DFT results

| crystal | symmetry | method | result |
|---|---|---|---|
| AlPS4 | I-4 | LDA | volume of the unit cell 251.0 Å³; number of formula units Z 2 |
| Zr2GaC | P63/mmc | r²SCAN | unit cell volume 136.2 Å³; number of formula units Z 2 |
| Be2BH4F3 | No. 14 | r2SCAN+rVV10 | cell volume 391.6 Å³; number of atoms in the cell 40 |
| CoCO3 | No. 167 | r²SCAN | unit-cell volume (hexagonal axes, 30 atoms) 277.8 Å³ |
| BSb | No. 187 | rev-vdW-DF2 | conventional cell volume (4 atoms) 91.41 Å³ |
| TeSe2 | No. 164 | r2SCAN+D3(BJ) | volume of the unit cell 81.82 Å³; number of formula units Z 1 |
| Al2Ag2Te3Se | No. 5 | r²SCAN | conventional cell volume 466.1 Å³; number of atoms in the cell 16; volume per atom 29.13 Å³ |
| In4GaBSb6 | C222 | PET-OMat-S (machine-learned potential) | volume of the conventional unit cell (Z = 2) 765.0 Å³; volume per atom 31.88 Å³ |
| PtGa3 | No. 223 | LDA | unit cell volume 120.3 Å³; number of formula units Z 2; volume per atom 15.04 Å³ |
| ScLuS2Cl2 | No. 25 | PET-OMAD-S+D3(BJ) (machine-learned potential) | volume of the conventional unit cell (6 atoms) 134.2 Å³ |
| L12 ScPd3 | Pm-3m | revPBE | unit cell volume 65.58 Å³; number of formula units Z 1; volume per atom 16.39 Å³ |
| Ce3SbTe2 | No. 71 | r2SCAN+rVV10 | unit cell volume 398.3 Å³; number of atoms in the cell 12; volume per atom 33.19 Å³ |
| RhSi2P2 | C2/c | r²SCAN | unit cell volume 331.8 Å³; number of atoms in the cell 20; volume per atom 16.59 Å³ |
| Ni7Hf | No. 187 | PBEsol | cell volume V (Z = 1) 91.65 Å³ |
| Th3BiSb3 | R3c | r2SCAN+rVV10 | volume of the conventional unit cell (hexagonal axes, Z = 6) 1278 Å³; volume per atom 30.43 Å³ |
| Y4Ge2N | No. 139 | r2SCAN+SOC | unit cell volume (Z = 2) 319.5 Å³ |